| crystal | symmetry | case | functional | remark | result |
|---|---|---|---|---|---|
| Ag2NiPd9 | P4/mmm | -2% (001) biaxial strain | EAM (force field) | - | energy relative to the unstrained cell 5.553 meV/atom; mean in-plane stress, positive in tension -3.199 GPa |
| AgKF2 | P63/mmc | -3% (11-20) biaxial strain | PET-OMat-S (machine-learned potential) | - | energy relative to the unstrained cell 5.490 meV/atom; mean in-plane stress, positive in tension -1.708 GPa |
| ordered In2Se2.5S0.5 | Cm | +2.4% [010] uniaxial strain, lateral dimensions fixed | DFT (LDA) | - | energy relative to the unstrained cell 4.494 meV/atom; uniaxial stress, positive in tension 2.418 GPa |
| tetragonal SiS2 | I-42d | +1.6% biaxial strain in the (001) plane, other dimensions held | PET-OMat-S (machine-learned potential) | - | energy relative to the unstrained cell 1.629 meV/atom; mean in-plane stress, positive in tension 0.680 GPa |
| coesite (silica) | - | +1.2% (100) biaxial strain | DFT-r2SCAN | - | energy relative to the unstrained cell 2.261 meV/atom; mean in-plane stress, positive in tension 2.581 GPa |
| Sn3Zr2SSe9 | P3m1 | +3% uniaxial strain along [11-20] | rev-vdW-DF2 | - | energy relative to the unstrained cell 6.314 meV/atom; uniaxial stress, positive in tension 2.602 GPa |
| gamma-InSe | R3m | +1.5% shear strain between [1-100] and [0001] | PET-OMAD-S+D3(BJ) (machine-learned potential) | - | energy relative to the unstrained cell 0.279 meV/atom; shear stress 0.226 GPa |
| Ag2B2SeTe3 | C2 | (001) biaxial strain, ε∥ = +3%, ε⊥ = 0 | DFT-r2SCAN | - | energy relative to the unstrained cell 16.59 meV/atom; mean in-plane stress, positive in tension 3.683 GPa |
| AlTiB4 | P6/mmm | (11-20) biaxial strain, ε∥ = +3%, ε⊥ = 0 | CHGNet 0.3.0 (machine-learned potential) | - | energy relative to the unstrained cell 15.82 meV/atom; mean in-plane stress, positive in tension 9.477 GPa |
| ZnBeSe2 | P3m1 | -4.5% uniaxial strain parallel to [0001] | OFR2 | - | energy relative to the unstrained cell 17.88 meV/atom; uniaxial stress, positive in tension -6.524 GPa |
| SrCaCdAsSb | Cmc21 | -1% uniaxial strain along [100] | MS0 | - | energy relative to the unstrained cell 0.768 meV/atom; uniaxial stress, positive in tension -0.797 GPa |
| ordered In0.75Al0.25As | P3m1 | +0.75% (0001) biaxial strain | DFT-PBEsol | - | energy relative to the unstrained cell 1.166 meV/atom; mean in-plane stress, positive in tension 0.914 GPa |
| AlCd2AgTe4 | I-42m | -1.5% (001) biaxial strain | DFT (LDA) | - | energy relative to the unstrained cell 2.275 meV/atom; mean in-plane stress, positive in tension -0.768 GPa |
| rock-salt InN | Fm-3m | -0.5% uniaxial strain along [111] | DFT (LDA) | - | energy relative to the unstrained cell 0.277 meV/atom; uniaxial stress, positive in tension -1.512 GPa |
| PbRhTiLi | F-43m | +1% [001] uniaxial strain, lateral dimensions fixed | DFT-PBEsol | - | energy relative to the unstrained cell 0.815 meV/atom; uniaxial stress, positive in tension 1.637 GPa |
| AuLiRb2H6 | I4/mmm | +1% [100] uniaxial strain, lateral dimensions fixed | DFT-PBEsol | - | energy relative to the unstrained cell 0.064 meV/atom; uniaxial stress, positive in tension 0.318 GPa |
| AlGa7N5As3 | P3m1 | -3% (0001) biaxial strain | SevenNet-0 (machine-learned potential) | - | energy relative to the unstrained cell 8.560 meV/atom; mean in-plane stress, positive in tension -2.835 GPa |
| ordered Cd0.5Hg0.5S | C2 | (010) biaxial strain, ε∥ = +2.4%, ε⊥ = 0 | DFT-PBEsol | - | energy relative to the unstrained cell 7.646 meV/atom; mean in-plane stress, positive in tension 2.190 GPa |
| S | P3221 | +1.2% shear strain between [1-100] and [11-20] | r2SCAN+D3(BJ) | - | energy relative to the unstrained cell 0.062 meV/atom; shear stress 0.079 GPa |
| ordered Mg0.5Cd0.5O | R-3m | +1% (0001) biaxial strain | MS2 | - | energy relative to the unstrained cell 1.750 meV/atom; mean in-plane stress, positive in tension 2.763 GPa |
| CdHg3STe3 | Amm2 | +2% biaxial strain in the (001) plane, other dimensions held | optPBE-vdW | - | energy relative to the unstrained cell 5.964 meV/atom; mean in-plane stress, positive in tension 1.387 GPa |
| YSi2 | P6/mmm | +1.2% uniaxial strain along [1-100] | DFT-HSE06 | doubtful | energy relative to the unstrained cell -1.268 meV/atom |
| 2H-tin disulfide | P-3m1 | [1-100], [0001] shear strain component = +0.75% | DFT (LDA) | - | energy relative to the unstrained cell 0.041 meV/atom; shear stress 0.086 GPa |
| CdHg5Te6 | P3m1 | +1.6% uniaxial strain along [0001] | Stillinger-Weber (force field) | - | energy relative to the unstrained cell 1.300 meV/atom; uniaxial stress, positive in tension 0.779 GPa |
| IrIn6 | P4/mmm | +3% biaxial strain in the (110) plane | DFT-PBEsol | doubtful | energy relative to the unstrained cell 6.037 meV/atom |
| PtNi7 | P-6m2 | +1.2% biaxial strain in the (0001) plane | SevenNet-l3i5 (machine-learned potential) | - | energy relative to the unstrained cell 3.329 meV/atom; mean in-plane stress, positive in tension 3.734 GPa |
| InHg2CuTe4 | Cm | +3.6% (010) biaxial strain | vdW-DF | - | energy relative to the unstrained cell 15.90 meV/atom; mean in-plane stress, positive in tension 1.857 GPa |
| tetragonal lanthanum niobate | - | -1.5% uniaxial strain parallel to [001] | r2SCAN+SOC | - | energy relative to the unstrained cell 1.342 meV/atom; uniaxial stress, positive in tension -2.037 GPa |
| Al2GaIn2N5 | R3m | -1% uniaxial strain parallel to [1-100] | DFT-PBEsol | - | energy relative to the unstrained cell 0.838 meV/atom; uniaxial stress, positive in tension -2.114 GPa |
| Sn2ZnMgAs4 | I-4 | +1% (100) biaxial strain | DFT-PBEsol | - | energy relative to the unstrained cell 1.146 meV/atom; mean in-plane stress, positive in tension 0.693 GPa |
| PtHgF6 | R-3 | +1.6% uniaxial strain along [0001], other dimensions held | DFT-r2SCAN | - | energy relative to the unstrained cell 0.026 meV/atom; uniaxial stress, positive in tension 0.880 GPa |
| InHfSc2C | P4/mmm | +1% uniaxial strain parallel to [110] | MACE-MPA-0 (machine-learned potential) | - | energy relative to the unstrained cell 1.129 meV/atom; uniaxial stress, positive in tension 1.927 GPa |